Computed values

Eu2BN2Br (R-3m) by PBEsol+U → low-frequency dielectric constant 9
Na3PrN (P4/nmm) by DFT-r2SCAN → ρ 2.56 g/cm^3, formation energy with respect to competing phases 42 meV per atom, DOS at the Fermi level 0.35 per eV per atom
Tl2IrI2Br4 (C2/m) by DFT-HSE06 → theoretical electronic band gap 0.8 eV
chalcopyrite copper aluminum disulfide, hydrogen interstitial (H_{i}) by r²SCAN with HSE06 band edges (remark: further charges may be stable) → ZPL (e⁻ capture at q = +1) 1.78 eV, relaxation energy for electron capture in charge state +1 1.67 eV